DFT results

## CrMo [Fd-3m]
PET-OMat-S (machine-learned potential) results
volume: 14 Å³ per atom

## CoGa8Zr2 [P4/mmm]
DFT-r2SCAN results
bulk modulus: 112 GPa